When In₂AlPSb₂ [No. 8] (at 4 GPa) is calculated with HSE06, the softest optical mode frequency at q = 0 (negative if unstable) is 47.42 cm⁻¹. When CsEu(SeO₄)₂ [No. 148] is calculated with r2SCAN, the energy above the ground-state hull is 0.0 meV per atom, the E_coh per atom is 4.10 eV atom⁻¹ and the density is 4.24 g/cc. We ran r2SCAN on TiIrPtGa [No. 119] and found that its ħω_p is 2.26 eV, its v_F,rms is 5.25 ×10⁵ m/s, its λ × ρ_0 is 52.6 ×10⁻¹⁶ Ω m², its ω_p,min is 1.58 eV, its ħω_p (max) is 3.23 eV and its product of bulk resistivity and mean free path (ρ_0λ) along the optimal axis is 27.3 ×10⁻¹⁶ Ω m². When MnZnSi [No. 129] is calculated with HISS (remark: not the ground state), the computed bandgap is 0.00 eV. We ran AM05 on Pb₂Ag₂SeTeF₂ [No. 99] and found that its heat of formation is -1.04 eV atom⁻¹. We ran r2SCAN on Li₅NbO₅ [No. 15] (at 300 K) and found that its κ_L is 3.7 W/m·K, its κ_L (isotopically pure) is 3.7 W/m·K, its lattice thermal conductivity including grain-boundary scattering (100 nm grains) is 3.0 W/m·K, its lattice thermal diffusivity is 1.3 mm²/s, its ρc_v is 2.96 MJ/(m³ K) and its C_v-weighted anharmonic phonon linewidth as % of frequency is 4.5. We ran r2SCAN+U on Rb2PuCl5 [Pnma] and found that its μ_Pu is 4.73 Bohr magnetons. We ran r2SCAN on MgGa6Al3 [P21/m] and found that its electron occupation of the 4s subshell per gallium atom is 1.2, its normalized first moment of the occupied Ga 4s projected density of states about E_F is -5.56 eV, its electron occupation of the 4p subshell per gallium atom is 2.1, its normalized first moment of the occupied Ga 4p projected density of states about E_F is -4.20 eV, its electron occupation of the 3p subshell per aluminum atom is 1.8 and its normalized first moment of the occupied Al 3p projected density of states about E_F is -4.97 eV. When KTlPdBr6 [C2] is calculated with r2SCAN+rVV10 shifted to the HSE06 gap, the 589 nm refractive index for polarization 40° off the c-axis is 2.05, the principal refractive index at 589 nm (50° from a) is 2.35 and the refractive index at 589 nm for light polarized along b is 2.44. When ZrNiZn5 [P4/mmm] is calculated with r2SCAN, the magnitude of the Ni quadrupole coupling constant is 2.68 MHz and the highest ν_NQR(Ni) is 1.34 MHz. When LiPm₂FeO₆ [No. 148] is calculated with r2SCAN+U, the volume per atom is 10.8 A^3/atom. We ran r2SCAN on litidionite (KNaCuSi₄O₁₀) and found that its C44 is 27.0 GPa, its C55 is 24.8 GPa, its C66 is 30.2 GPa, its C14 is -0.1 GPa, its C15 is 2.7 GPa and its C16 is -13.3 GPa. When Sc₂NiP [No. 38] is calculated with r2SCAN+rVV10, the volume per atom is 16.6 A^3/atom. We ran r2SCAN+rVV10 on InSn₂Se₄ [No. 122] and found that its highest lattice vibrational frequency is 205 cm⁻¹, its phonon band center is 108 cm⁻¹, its Debye temp. (from avg. phonon frequency) is 207 K, its width of the largest phonon bandgap is 19 cm⁻¹, its vibrational zero-point energy is 20.1 meV per atom and its c_v at 298 K is 0.254 J g⁻¹ K⁻¹. When V3WMn2 [P4/mmm] is calculated with r2SCAN, the normalized volume derivative of the magnetic moment, (V/M)(dM/dV) is 2.20 and the K is 126 GPa. We ran r2SCAN+U on ZnCrF₅ [No. 14] and found that its magnitude of the Cr quadrupole coupling constant is 9.90 MHz and its highest ν_NQR(Cr) is 5.03 MHz. We ran r2SCAN on MgCd₄Se₅ [No. 82] and found that its bulk modulus K is 52 GPa. When Ir₂Al₅ [No. 66] is calculated with r2SCAN, the closest Ir–Al contact distance is 2.52 Å. We ran r2SCAN on Ru4RhAl5 [P4/mmm] and found that its cell parameter a is 2.981 Å, its lattice parameter c is 14.91 Å, its density is 8.049 g/cc, its average nearest-neighbour interatomic distance is 2.575 Å and its shortest interatomic distance d_min is 2.561 Å. We ran r2SCAN on LiSrBS₃ (100) [No. 62] (half a plane of Li termination above S) and found that its displacement of surface lithium atoms away from the middle of the slab is -0.40 Å. We ran r2SCAN+rVV10 on CsTlPuSe₃ [No. 11] and found that its volume per atom is 32.9 A^3/atom. When TiVC (301) [No. 122] is calculated with PBEsol, the surface energy is 3.12 J m⁻². When BaPdGa₄ [No. 51] is calculated with r2SCAN, the electron occupation of the 4p subshell per gallium atom is 2.1 and the normalized first moment of the occupied Ga 4p projected density of states about E_F is -3.32 eV. We ran r2SCAN on TiTaNbIr [No. 216] and found that its heat of formation is -0.52 eV atom⁻¹. When HfTiZnIn [No. 99] (+2.4% biaxial strain in the (001) plane) is calculated with r2SCAN, the ε_⊥ (normal to the (001) plane) is -3.644 %. When Ba₂As₂O₅ [No. 14] is calculated with r2SCAN, the electron mass 6° off the ab-plane normal is 0.65 m₀, the effective electron mass at 6° to the a direction is 1.1 m₀ and the effective electron mass in the b direction is 3.1 m₀. When a-Sn₀.₅₃In₀.₃₅Zn₀.₁₂O₁.₇ is calculated with r2SCAN+rVV10 (remark: a learned potential made the glass), the c_v (harmonic, 100 K) is 0.163 J g⁻¹ K⁻¹, the c_v (harmonic, 150 K) is 0.240 J g⁻¹ K⁻¹, the c_v (harmonic, 200 K) is 0.300 J g⁻¹ K⁻¹, the c_v (harmonic, 250 K) is 0.344 J g⁻¹ K⁻¹, the c_v (harmonic, 300 K) is 0.376 J g⁻¹ K⁻¹ and the c_v (harmonic, 400 K) is 0.417 J g⁻¹ K⁻¹. We ran r2SCAN on La₅Bi₃ [No. 193] and found that its density is 7.92 g/cc, its energy above the convex hull of competing phases is 18 meV per atom, its E_coh per atom is 4.31 eV atom⁻¹ and its total density of states (TDOS) at E_F is 0.72 per eV per atom. When a neutral W-on-Mo antisite (W_Mo) (site 1 of 2) in TaWMo₂N₄ [No. 5] (24-atom cell) is calculated with HSE06, the density of electronic states g(E) within roughly 0.4 eV on either side of the Fermi level is 0.420 states/eV per atom. We ran r2SCAN+rVV10 on Fm-3m NiSi2(110) on P63/mmc NiAs(10-11) and found that its ideal work of separation (W_sep) is 2.36 J m⁻², its shortest interatomic distance across the interface is 2.14 Å and its work function difference (NiSi₂ minus NiAs) is 0.09 eV. We ran r2SCAN on Sr3La2Ge3O12 [Ia-3d] and found that its heat of formation is -2.82 eV atom⁻¹. We ran r2SCAN on LaPtAl [No. 62] and found that its volume per atom is 21.8 A^3/atom.